Computed values

r2SCAN+U+rVV10 gives Fe2SnBr6Cl2 (P-3) an EFG Vzz (Fe) of -4.92 ×10²¹ V/m², a (Vxx − Vyy)/Vzz at the Fe site of 0.00, an EFG Vzz (Sn) of -0.45 ×10²¹ V/m², a (Vxx − Vyy)/Vzz at the Sn site of 0.00, an EFG Vzz (Br) of 23.2 ×10²¹ V/m² and a (Vxx − Vyy)/Vzz at the Br site of 0.68. DFT (r2SCAN) gives GdPdP (P6₃/mmc, #194) an EFG Vzz (Gd) of -0.91 ×10²¹ V/m², a (Vxx − Vyy)/Vzz at the Gd site of 0.00, a Gd quadrupolar coupling magnitude of 28.0 MHz, a highest-frequency Gd NQR line of 14.0 MHz, an EFG Vzz (P) of -2.72 ×10²¹ V/m² and a (Vxx − Vyy)/Vzz at the P site of 0.00. DFT (r2SCAN) gives HfTaMn₄ (P3̄m1, #164) an EFG Vzz (Hf) of -8.00 ×10²¹ V/m², a (Vxx − Vyy)/Vzz at the Hf site of 0.32, a Hf quadrupolar coupling magnitude of 652 MHz, a highest-frequency Hf NQR line of 138 MHz, an EFG Vzz (Ta) of -6.35 ×10²¹ V/m² and a (Vxx − Vyy)/Vzz at the Ta site of 0.69. r2SCAN+rVV10 gives Ag₂ScTe₃ (C2/m, #12) an EFG Vzz (Sc) of -1.37 ×10²¹ V/m², a (Vxx − Vyy)/Vzz at the Sc site of 0.51, a Sc quadrupolar coupling magnitude of 7.28 MHz and a highest-frequency Sc NQR line of 1.52 MHz. r2SCAN+U gives Na₃Cu(AsO₄)(CO₃) (P2₁/m, #11) an EFG Vzz (As) of -3.67 ×10²¹ V/m², a (Vxx − Vyy)/Vzz at the As site of 0.10, an As quadrupolar coupling magnitude of 27.6 MHz and a highest-frequency As NQR line of 13.8 MHz. DFT (r2SCAN) gives BaIrAl₉ (P6₃/mmc, #194) an EFG Vzz (Ba) of -2.68 ×10²¹ V/m², a (Vxx − Vyy)/Vzz at the Ba site of 0.00, a Ba quadrupolar coupling magnitude of 15.3 MHz and a highest-frequency Ba NQR line of 7.66 MHz. DFT (r2SCAN) predicts that YRh4Ga2 (Pnma) has an EFG Vzz (Y) of 2.68 ×10²¹ V/m² and a (Vxx − Vyy)/Vzz at the Y site of 0.10. DFT (r2SCAN) gives La₂Ir₂Sn (Immm, #71) an EFG Vzz (La) of -12.1 ×10²¹ V/m², a (Vxx − Vyy)/Vzz at the La site of 0.92, a La quadrupolar coupling magnitude of 60.3 MHz, a highest-frequency La NQR line of 11.7 MHz, an EFG Vzz (Sn) of 6.10 ×10²¹ V/m² and a (Vxx − Vyy)/Vzz at the Sn site of 0.21. r2SCAN+U gives RaMn(PO₄)₂ (C2/m, #12) an EFG Vzz (P) of -2.20 ×10²¹ V/m² and a (Vxx − Vyy)/Vzz at the P site of 0.17. r2SCAN+rVV10 gives (C₆H₁₀N₂)Br₂ (P1̄, #2) an EFG Vzz (N) of 2.29 ×10²¹ V/m², a (Vxx − Vyy)/Vzz at the N site of 0.07, a N quadrupolar coupling magnitude of 1.13 MHz, a highest-frequency N NQR line of 0.867 MHz, an EFG Vzz (Br) of -5.41 ×10²¹ V/m² and a (Vxx − Vyy)/Vzz at the Br site of 0.96. r2SCAN+rVV10 predicts that RbP₁₅ (P1̄, #2) has an EFG Vzz (Rb) of -3.75 ×10²¹ V/m², a (Vxx − Vyy)/Vzz at the Rb site of 0.38, a Rb quadrupolar coupling magnitude of 12.1 MHz and a highest-frequency Rb NQR line of 6.20 MHz. r2SCAN+rVV10 predicts that Na₂MgZr₂Te₆ (C2/m, #12) has an EFG Vzz (Na) of 0.12 ×10²¹ V/m², a (Vxx − Vyy)/Vzz at the Na site of 0.65, a Na quadrupolar coupling magnitude of 0.302 MHz, a highest-frequency Na NQR line of 0.161 MHz, an EFG Vzz (Mg) of -0.36 ×10²¹ V/m² and a (Vxx − Vyy)/Vzz at the Mg site of 0.39. DFT (r2SCAN) predicts that Co₃Al (Cmcm, #63) has an EFG Vzz (Al) of 0.13 ×10²¹ V/m², a (Vxx − Vyy)/Vzz at the Al site of 0.62, an Al quadrupolar coupling magnitude of 0.475 MHz and a highest-frequency Al NQR line of 0.134 MHz. DFT (r2SCAN) predicts that Y₂Pd₃Ge₄ (Cmce, #64) has an EFG Vzz (Y) of -4.20 ×10²¹ V/m² and a (Vxx − Vyy)/Vzz at the Y site of 0.68. DFT (r2SCAN) gives RhTaO₄ (I4₁md, #109) an EFG Vzz (Rh) of 6.97 ×10²¹ V/m², a (Vxx − Vyy)/Vzz at the Rh site of 0.90, an EFG Vzz (Ta) of 9.55 ×10²¹ V/m², a (Vxx − Vyy)/Vzz at the Ta site of 0.60, a Ta quadrupolar coupling magnitude of 732 MHz and a highest-frequency Ta NQR line of 151 MHz. r2SCAN+rVV10 gives MgSb₂Se₄ (C2/m, #12) an EFG Vzz (Mg) of 1.01 ×10²¹ V/m², a (Vxx − Vyy)/Vzz at the Mg site of 0.27, a Mg quadrupolar coupling magnitude of 4.86 MHz, a highest-frequency Mg NQR line of 1.44 MHz, an EFG Vzz (Sb) of -2.10 ×10²¹ V/m² and a (Vxx − Vyy)/Vzz at the Sb site of 0.35. r2SCAN+U predicts that Fr₂LiPuBr₆ (Fm3̄m, #225) has an EFG Vzz (Br) of 10.3 ×10²¹ V/m², a (Vxx − Vyy)/Vzz at the Br site of 0.04, a Br quadrupolar coupling magnitude of 76.9 MHz and a highest-frequency Br NQR line of 38.5 MHz. DFT (r2SCAN) gives CoP₂ (Pnnm, #58) an EFG Vzz (Co) of -3.69 ×10²¹ V/m², a (Vxx − Vyy)/Vzz at the Co site of 0.89, a Co quadrupolar coupling magnitude of 37.5 MHz, a highest-frequency Co NQR line of 7.35 MHz, an EFG Vzz (P) of -6.19 ×10²¹ V/m² and a (Vxx − Vyy)/Vzz at the P site of 0.46. DFT (r2SCAN) gives Ni2Pt3Ag (P-3m1) an EFG Vzz (Ni) of -2.10 ×10²¹ V/m², a (Vxx − Vyy)/Vzz at the Ni site of 0.00, a Ni quadrupolar coupling magnitude of 8.24 MHz, a highest-frequency Ni NQR line of 4.12 MHz, an EFG Vzz (Ag) of -2.67 ×10²¹ V/m² and a (Vxx − Vyy)/Vzz at the Ag site of 0.00. DFT (r2SCAN) predicts that LaZn2InAl (I-4m2) has an EFG Vzz (La) of 6.13 ×10²¹ V/m², a (Vxx − Vyy)/Vzz at the La site of 0.00, a La quadrupolar coupling magnitude of 30.5 MHz, a highest-frequency La NQR line of 6.54 MHz, an EFG Vzz (Zn) of -1.07 ×10²¹ V/m² and a (Vxx − Vyy)/Vzz at the Zn site of 0.50. r2SCAN+U predicts that AgCuF₃ (Pbam, #55) has an EFG Vzz (Ag) of 8.74 ×10²¹ V/m², a (Vxx − Vyy)/Vzz at the Ag site of 0.35, an EFG Vzz (Cu) of -22.7 ×10²¹ V/m², a (Vxx − Vyy)/Vzz at the Cu site of 0.55, a Cu quadrupolar coupling magnitude of 121 MHz and a highest-frequency Cu NQR line of 63.3 MHz. DFT (r2SCAN) predicts that YScCr₂B₈ (P2/m, #10) has an EFG Vzz (Y) of -2.89 ×10²¹ V/m², a (Vxx − Vyy)/Vzz at the Y site of 0.74, an EFG Vzz (Sc) of -1.47 ×10²¹ V/m², a (Vxx − Vyy)/Vzz at the Sc site of 0.42, a Sc quadrupolar coupling magnitude of 7.83 MHz and a highest-frequency Sc NQR line of 1.65 MHz. DFT (r2SCAN) gives La2Ni2Ga (C2/c) an EFG Vzz (La) of 10.7 ×10²¹ V/m², a (Vxx − Vyy)/Vzz at the La site of 0.64, a La quadrupolar coupling magnitude of 53.5 MHz, a highest-frequency La NQR line of 11.0 MHz, an EFG Vzz (Ni) of 7.56 ×10²¹ V/m² and a (Vxx − Vyy)/Vzz at the Ni site of 0.10. r2SCAN+rVV10 gives KLi₂AsBr₆ (R3̄, #148) an EFG Vzz (K) of -1.19 ×10²¹ V/m², a (Vxx − Vyy)/Vzz at the K site of 0.00, a K quadrupolar coupling magnitude of 1.74 MHz, a highest-frequency K NQR line of 0.870 MHz, an EFG Vzz (Li) of 0.009 ×10²¹ V/m² and a (Vxx − Vyy)/Vzz at the Li site of 0.00.